DFT results

* cubic ZnO (zinc oxide) (space group F4̄3m, cubic), Hᵢ, in the growth regime where the defect forms most readily: r2SCAN with HSE06 band edges ΔEf(q = 0) with the Fermi energy at the VBM 1.73 eV
* ternary skutterudite Rh2Ge3Se3 (space group R-3), Se vacancy, site 18f at 0.02 0.19 0.33, in the growth that favours it most: r2SCAN with HSE06 band edges ΔEf(q = +2) with the Fermi energy at the VBM 2.63 eV, ΔEf(q = +1) with the Fermi energy at the VBM 2.60 eV, ΔEf(q = 0) with the Fermi energy at the VBM 2.53 eV, ΔEf(q = -1) with the Fermi energy at the VBM 3.24 eV
* TiGeO4 (space group P21/c), interstitial O, in the growth that favours it most: r2SCAN with HSE06 band edges (remark: further charges may be stable) ΔEf(q = 0) with the Fermi energy at the VBM 3.56 eV, ΔEf(q = -1) with the Fermi energy at the VBM 5.96 eV, ΔEf(q = -2) with the Fermi energy at the VBM 7.57 eV
* SbAsTeSe2 (space group R3m), N on Se's site, site 3a at 0 0 0.39, in the growth that favours it most: r2SCAN+rVV10 with HSE06 band edges ΔEf(q = 0) with the Fermi energy at the VBM 2.85 eV, ΔEf(q = -1) with the Fermi energy at the VBM 2.85 eV
* brannerite cadmium metavanadate, Li_Cd, in the growth regime where the defect forms most readily: r2SCAN with HSE06 band edges (remark: further charges may be stable) ΔEf(q = +1) with the Fermi energy at the VBM 0.78 eV, ΔEf(q = -1) with the Fermi energy at the VBM 2.58 eV
* monoclinic SrNb₂O₆ (strontium metaniobate) (space group P2₁/c, monoclinic), Oᵢ, in the growth regime where the defect forms most readily: r2SCAN with HSE06 band edges ΔEf(q = +4) with the Fermi energy at the VBM -1.16 eV, ΔEf(q = +1) with the Fermi energy at the VBM 0.98 eV, ΔEf(q = 0) with the Fermi energy at the VBM 2.24 eV, ΔEf(q = -2) with the Fermi energy at the VBM 7.43 eV
* hexagonal La(CO₃)F (lanthanum fluorocarbonate) (space group P6̄2m, hexagonal), Vac_O, 3g site at (0.42, 0, 0.5), under growth conditions most favorable to the defect: r2SCAN with HSE06 band edges (remark: The perfect crystal gains by a distortion that a defect or a carrier set off in another calculation, so it is probably unstable at 0 K, and these numbers are for the undistorted form) ΔEf(q = +2) with the Fermi energy at the VBM -3.40 eV, ΔEf(q = +1) with the Fermi energy at the VBM -0.82 eV, ΔEf(q = 0) with the Fermi energy at the VBM 1.96 eV, ΔEf(q = -1) with the Fermi energy at the VBM 7.54 eV, ΔEf(q = -2) with the Fermi energy at the VBM 13.38 eV
* BiCu3S3 (space group P212121), interstitial H, in the growth that favours it most: r2SCAN with HSE06 band edges ΔEf(q = +1) with the Fermi energy at the VBM 0.77 eV, ΔEf(q = 0) with the Fermi energy at the VBM 2.04 eV, ΔEf(q = -1) with the Fermi energy at the VBM 2.71 eV